Simulation summary

arsenic(III) oxide (As₂O₃) (R3m, rhombohedral) by rVV10 (remark: doubtful: it relaxed to a cell whose proportions differ from the given one's by over 8%) -> cell volume V (hexagonal axes) 270.4 Å³, number of atoms in the cell 15